{"compound": "monoclinic Co2NiCu3Sn2", "space_group": "Pm, no. 6", "method": "DFT (PBEsol)", "shortest bond length from Co to its first coordination sphere [angstrom]": 2.520, "longest Co–neighbour distance in the first coordination sphere [angstrom]": 2.831}